Simulation summary

crystal  space group  functional  result
ErZn2  P6/mmm, No. 191  r²SCAN  unit cell volume 57.66 Å³; number of atoms in the cell 3
AsFe2NiTe2  P63/mmc, No. 194  r²SCAN  cell volume V 219.1 Å³; number of atoms in the cell 12
strontium peroxide  Immm, No. 71  r²SCAN  unit cell volume 364.6 Å³; number of atoms in the cell 24
AgBr4HgLi  I-4, No. 82  PBEsol0  unit-cell volume 414.7 Å³; number of atoms in the cell 14; volume per atom 29.62 Å³
SrCu3O4  Cmmm  r²SCAN  unit cell volume 212.5 Å³; number of atoms in the cell 16
Mn2Mo3Ni3Pt2  P4/mmm, No. 123  MACE-MPA-0 (machine-learned potential)  conventional cell volume 138.5 Å³; number of formula units Z 1; volume per atom 13.85 Å³
AgCsPo  P4/nmm, No. 129  PBEsol+D3(BJ)-ATM+SOC  volume of the unit cell 204.1 Å³; number of formula units Z 2; volume per atom 34.01 Å³
Ag3RbSSe  C2/m, No. 12  r²SCAN  volume of the conventional unit cell (24 atoms) 578.4 Å³; volume per atom 24.10 Å³
Mg3Se4Zn  P-43m, No. 215  GGA-PBE  volume of the unit cell 208.5 Å³; number of formula units Z 1
AgSe2Y  P212121, No. 19  r2SCAN+rVV10  unit cell volume 391.7 Å³; number of atoms in the cell 16
KO2Rh  R-3m, No. 166  GGA-PBEsol  unit cell volume (hexagonal axes) 148.4 Å³; number of formula units Z 3
CuSi  F-43m, No. 216  SevenNet-0 (machine-learned potential)  unit cell volume (8 atoms) 151.5 Å³
MgRh  R-3m, No. 166  GGA-PBEsol  cell volume V (hexagonal axes, 6 atoms) 87.94 Å³
GaInSTe3Zn  P1, No. 1  r²SCAN  cell volume V 209.8 Å³; number of atoms in the cell 7; volume per atom 29.96 Å³
AuCa2Pd  Fm-3m, No. 225  MS2  unit cell volume 362.7 Å³; number of formula units Z 4; volume per atom 22.67 Å³
O14Sr6  P-1, No. 2  r²SCAN  unit cell volume (20 atoms) 297.2 Å³
AlGaTe2  P-6m2, No. 187  LDA  conventional cell volume 233.7 Å³; number of atoms in the cell 8
Cu4S3TeTi  Cm, No. 8  r²SCAN  unit cell volume (Z = 2) 336.5 Å³
SSeTi  Pnma, No. 62  GGA-PBEsol  cell volume (Z = 4) 245.6 Å³
TaMo2B2  P4/mbm  HSE06  conventional cell volume 116.5 Å³; number of atoms in the cell 10; volume per atom 11.65 Å³
potassium nonahydridorhenate  P-62m, No. 189  optB88-vdW  cell volume V (36 atoms) 423.4 Å³; volume per atom 11.76 Å³
SSe2Sn3  Immm, No. 71  GGA-PBE  volume of the conventional unit cell 322.0 Å³; number of atoms in the cell 12
Cd3SSeTe  P3m1, No. 156  Stillinger-Weber (force field)  cell volume V 171.8 Å³; number of formula units Z 1; volume per atom 28.63 Å³
CdMgTe4Zn2  I-42m, No. 121  r2SCAN+rVV10  conventional cell volume 498.7 Å³; number of formula units Z 2; volume per atom 31.17 Å³